First-principles data

Within r²SCAN, Sc2MgO [R3m] is found to have a formation energy relative to the convex hull of 92 meV atom⁻¹, an atomization energy per atom of 4.70 eV atom⁻¹, a DOS(E_F) of 0.49 per eV per atom, a band value of the electronic specific heat coefficient of 4.64 mJ/(mol K²) and a density of 3.11 g/cc.
Ga3Mn [Pnma, orthorhombic] was studied in r²SCAN, where its formation energy relative to the convex hull equals 77 meV atom⁻¹, its atomization energy per atom equals 3.01 eV atom⁻¹, its DOS(E_F) equals 0.32 per eV per atom, its band value of the electronic specific heat coefficient equals 3.04 mJ/(mol K²) and its density equals 6.92 g/cc.
Within r2SCAN, harmonic, at constant volume, WNb3 [Cmme, orthorhombic] is found to have a r2SCAN harmonic phonon heat capacity at 298 K of 94.8 J/(mol K).
Within r2SCAN+rVV10, a-Nb-Ti-Te-O (cation ratio Nb:Ti:Te = 35:7:58) (remark: a learned potential made the glass) is found to have a vibrational entropy (300 K) of 2.59 k_B per atom and a zero-point energy of 66.7 meV atom⁻¹.
Within r²SCAN, BiAl5Ba5 [P-6m2, hexagonal] is found to have a formation energy relative to the convex hull of 0.0 meV atom⁻¹, an atomization energy per atom of 3.28 eV atom⁻¹, a DOS(E_F) of 0.20 per eV per atom, a band value of the electronic specific heat coefficient of 5.2 mJ/(mol K²), a density of 4.75 g/cc and a SOC-corrected formation energy of -0.514 eV atom⁻¹.
InCuNiMn [F-43m, cubic] was studied in r²SCAN, where its formation energy relative to the convex hull equals 55 meV atom⁻¹, its atomization energy per atom equals 3.67 eV atom⁻¹, its DOS(E_F) equals 0.43 per eV per atom, its band value of the electronic specific heat coefficient equals 4.04 mJ/(mol K²) and its density equals 8.57 g/cc.
VAgAsO6 [C2/c, monoclinic] was studied in r²SCAN, where its C_V at 50 K equals 24.3 J/(mol K), its C_V at 100 K equals 61.2 J/(mol K), its C_V at 200 K equals 124.2 J/(mol K), its C_V at 298 K equals 162.9 J/(mol K), its C_V at 600 K equals 205.2 J/(mol K) and its C_V at 1000 K equals 216.9 J/(mol K).
Ta5Mn4Co [P4/mmm] was studied in PBEsol+DMFT, where its Sommerfeld coefficient equals 35.40 mJ/(mol K²).
Within r2SCAN+rVV10, Mn2CuTe4 [Fd-3m, cubic] is found to have a formation energy relative to the convex hull of 0.0 meV atom⁻¹, an atomization energy per atom of 3.39 eV atom⁻¹, a DOS(E_F) of 0.39 per eV per atom, a band value of the electronic specific heat coefficient of 6.51 mJ/(mol K²), a density of 6.40 g/cc and a SOC-corrected formation energy of -0.373 eV atom⁻¹.
Fe2In3 [P-3m1] was studied in PBEsol+DMFT, where its Sommerfeld coefficient equals 128.90 mJ/(mol K²).
Within r²SCAN, AgPd6V [P4/mmm, tetragonal] is found to have a formation energy relative to the convex hull of 7 meV atom⁻¹, an atomization energy per atom of 4.20 eV atom⁻¹, a DOS(E_F) of 0.94 per eV per atom, a band value of the electronic specific heat coefficient of 17.76 mJ/(mol K²) and a density of 11.07 g/cc.
Within r2SCAN+rVV10, ScK3P2 [Ibam, orthorhombic] is found to have a C_V at 50 K of 53.4 J/(mol K), a C_V at 100 K of 99.6 J/(mol K), a C_V at 200 K of 132.0 J/(mol K), a C_V at 298 K of 141.0 J/(mol K), a C_V at 600 K of 147.6 J/(mol K) and a C_V at 1000 K of 148.8 J/(mol K).